DFT results

Compound; Symmetry; Theory; Result
Fe4Ti3Zn; No. 123; r2SCAN; "imaginary part of the interband dielectric function at 3 eV 17; imaginary part of the interband dielectric function at 5 eV 8.1"
B4Re4Y; No. 137; r2SCAN; "imaginary part of the interband dielectric function at 3 eV 13; imaginary part of the interband dielectric function at 5 eV 12"
Au5Mg6Ni; No. 65; r2SCAN; "imaginary part of the interband dielectric function at 0.5 eV 29; imaginary part of the interband dielectric function at 0.75 eV 26; imaginary part of the interband dielectric function at 1 eV 27; imaginary part of the interband dielectric function at 1.25 eV 30; imaginary part of the interband dielectric function at 1.5 eV 27; imaginary part of the interband dielectric function at 2 eV 18"
PrMo6Se8; R-3; r2SCAN; "imaginary part of the interband dielectric function at 0.5 eV 7.1; imaginary part of the interband dielectric function at 0.75 eV 4.0; imaginary part of the interband dielectric function at 1 eV 2.5; imaginary part of the interband dielectric function at 1.25 eV 3.9; imaginary part of the interband dielectric function at 1.5 eV 4.5; imaginary part of the interband dielectric function at 2 eV 11"
Zr3Pt4Si4; Immm; r2SCAN; "imaginary part of the interband dielectric function at 0.5 eV 62; imaginary part of the interband dielectric function at 0.75 eV 30; imaginary part of the interband dielectric function at 1 eV 22; imaginary part of the interband dielectric function at 1.25 eV 22; imaginary part of the interband dielectric function at 1.5 eV 23; imaginary part of the interband dielectric function at 2 eV 18"
AuMoZr6; No. 139; r2SCAN; "imaginary part of the interband dielectric function at 0.5 eV 97; imaginary part of the interband dielectric function at 0.75 eV 64; imaginary part of the interband dielectric function at 1 eV 40; imaginary part of the interband dielectric function at 1.25 eV 36; imaginary part of the interband dielectric function at 1.5 eV 31; imaginary part of the interband dielectric function at 2 eV 26"
Mg3ZnIn; C2/m; r2SCAN; "imaginary part of the interband dielectric function at 3 eV 4.7; imaginary part of the interband dielectric function at 5 eV 0.96"
NiP2Y2; No. 194; r2SCAN; "imaginary part of the interband dielectric function at 0.5 eV 8.2; imaginary part of the interband dielectric function at 0.75 eV 5.4; imaginary part of the interband dielectric function at 1 eV 12; imaginary part of the interband dielectric function at 1.25 eV 19; imaginary part of the interband dielectric function at 1.5 eV 13; imaginary part of the interband dielectric function at 2 eV 9.7"
Co4Hf4Si7; No. 139; r2SCAN; "imaginary part of the interband dielectric function at 0.5 eV 78; imaginary part of the interband dielectric function at 0.75 eV 51; imaginary part of the interband dielectric function at 1 eV 33; imaginary part of the interband dielectric function at 1.25 eV 26; imaginary part of the interband dielectric function at 1.5 eV 19; imaginary part of the interband dielectric function at 2 eV 16"
Sr2Pd3CuAl4; P-4m2; r2SCAN; "imaginary part of the interband dielectric function at 3 eV 3.9; imaginary part of the interband dielectric function at 5 eV 4.8"
Hf2ZrIrAu2Al3; Amm2; r2SCAN; "imaginary part of the interband dielectric function at 3 eV 15; imaginary part of the interband dielectric function at 5 eV 10"
Ge2Ti2Y; No. 139; r2SCAN; "imaginary part of the interband dielectric function at 0.5 eV 24; imaginary part of the interband dielectric function at 0.75 eV 20; imaginary part of the interband dielectric function at 1 eV 21; imaginary part of the interband dielectric function at 1.25 eV 19; imaginary part of the interband dielectric function at 1.5 eV 17; imaginary part of the interband dielectric function at 2 eV 19"
BiGaIn3; No. 11; r2SCAN+rVV10; "imaginary part of the interband dielectric function at 3 eV 12; imaginary part of the interband dielectric function at 5 eV 2.3"
Cu2LaMg5; No. 71; r2SCAN; "imaginary part of the interband dielectric function at 3 eV 8.4; imaginary part of the interband dielectric function at 5 eV 3.0"
GaSr2Zn; No. 11; r2SCAN; "imaginary part of the interband dielectric function at 3 eV 5.3; imaginary part of the interband dielectric function at 5 eV 4.7"
Ca2In3; No. 43; r2SCAN; "imaginary part of the interband dielectric function at 0.5 eV 70; imaginary part of the interband dielectric function at 0.75 eV 49; imaginary part of the interband dielectric function at 1 eV 45; imaginary part of the interband dielectric function at 1.25 eV 39; imaginary part of the interband dielectric function at 1.5 eV 33; imaginary part of the interband dielectric function at 2 eV 19"